Computed values

| Compound | Symmetry | Method | Eg (QSGW with vertex corrections) [eV] | Lowest direct QP bandgap (QSGW incl. vertex correction) [eV] |
|---|---|---|---|---|
| lithium niobite (LiNbO2) | #194 | QSGW with the vertex | 2.58 | 2.58 |